Calculated properties

Formula	Symmetry	Method	Result
La9Ru4In5	I4/mmm	DFT-r2SCAN	unscreened Drude plasma frequency ħω_p 2.28 eV; smallest principal Drude plasma energy ħω_p 2.08 eV; lowest plasmon frequency 12.69 eV; percentage of solar radiation absorbed by an opaque slab 47 %; daylight transmittance of a 10 nm film 21 %; width of the hyperbolic frequency range 0.00 eV
MoNiIr	Imm2	DFT-r2SCAN	unscreened Drude plasma frequency ħω_p 5.67 eV; smallest principal Drude plasma energy ħω_p 3.78 eV; lowest plasmon frequency 12.87 eV; plasmonic FOM (−Re ε/Im ε) at 633 nm 0.01; percentage of solar radiation absorbed by an opaque slab 34 %; daylight transmittance of a 10 nm film 11 %
Ca2RuZnN	P4/mmm	DFT-r2SCAN	unscreened Drude plasma frequency ħω_p 4.41 eV; smallest principal Drude plasma energy ħω_p 3.16 eV; lowest plasmon frequency 8.88 eV; plasmonic FOM (−Re ε/Im ε) at 633 nm 0.54; percentage of solar radiation absorbed by an opaque slab 37 %; daylight transmittance of a 10 nm film 33 %
LaY2ScBi4	P2/m	r2SCAN+rVV10	unscreened Drude plasma frequency ħω_p 1.89 eV; lowest plasmon frequency 13.66 eV; percentage of solar radiation absorbed by an opaque slab 57 %; daylight transmittance of a 10 nm film 31 %; width of the hyperbolic frequency range 0.00 eV; mean interband ε″ (800–2500 nm) 11